Calculated properties

V5Ru4Pt (P4/mmm, tetragonal); BEEF-vdW; net magnetic moment: 4.54 μB per formula unit
Ca3Fe2Pd2As4 (C2/m, monoclinic); r2SCAN; magnetic moment: 0.00 μB/formula unit
NaPaO3 (Pm-3m); r2SCAN+rVV10; total spin moment: 0.00 μB per formula unit
TlTaBr8 (P-1, triclinic); r2SCAN+rVV10; M_tot: 0.00 μB per formula unit